Calculated properties

Al$_{4}$BaO$_{7}$ [Pmn2$_{1}$], Co incorporated on the Al sublattice, Wyckoff site 4b, x = 0.25, y = 0.18, z = 0.47
functional: r2SCAN with HSE06 band edges
number of unpaired spins in charge state +1: 5
number of unpaired spins in charge state 0: 4
number of unpaired spins in charge state -1: 3
number of unpaired spins in charge state -2: 2

WSc$_{7}$Si$_{16}$ [C2], mid pair
functional: r²SCAN
minimum W–W separation: 4.767 Å

GaBrCl [C2/m]
functional: r2SCAN+rVV10
11 component of the elastic stiffness tensor in Voigt notation: 39.4 GPa
12 component of the elastic stiffness tensor in Voigt notation: 5.7 GPa
13 component of the elastic stiffness tensor in Voigt notation: 19.2 GPa
22 component of the elastic stiffness tensor in Voigt notation: 13.1 GPa
23 component of the elastic stiffness tensor in Voigt notation: 10.8 GPa
33 component of the elastic stiffness tensor in Voigt notation: 48.8 GPa

ThCu$_{2}$Sr$_{2}$Se$_{5}$ [C2/m]
functional: r2SCAN+rVV10 shifted to the HSE06 gap
589 nm refractive index along an indicatrix axis inclined at 6° to a: 2.81
refractive index along the b axis at 589 nm: 2.95
refractive index at 589 nm approximately along c*: 2.95